Calculations on CuAuZn4 (space group #12) with r2SCAN yield an avg. Bader charge (Cu) of -0.08 e, an avg. Bader charge (Au) of -0.89 e and an avg. Bader charge (Zn) of 0.24 e. With r2SCAN, we obtain for CeZnGeH (space group P3m1) an avg. Bader charge (Ce) of 1.58 e, an avg. Bader charge (Zn) of 0.12 e, an avg. Bader charge (Ge) of -1.15 e and an avg. Bader charge (H) of -0.55 e. With r2SCAN+rVV10, we obtain for La2CoC (space group #71) an avg. Bader charge (La) of 0.98 e, an avg. Bader charge (Co) of -0.41 e and an avg. Bader charge (C) of -1.55 e. With r2SCAN+rVV10, we obtain for Y5GaBi2 (space group #62) an avg. Bader charge (Y) of 1.29 e, an avg. Bader charge (Ga) of -2.49 e and an avg. Bader charge (Bi) of -1.98 e.